Calculated properties

Hf3TiN4 in Pm-3m; r²SCAN; zero point swelling 0.56 % of volume; volume at 300 K 11.26 Å³/atom; density at 300 K 11.79 g/cm³; static bulk modulus 271 GPa; bulk modulus at 0 K 266 GPa; bulk modulus at 300 K 263 GPa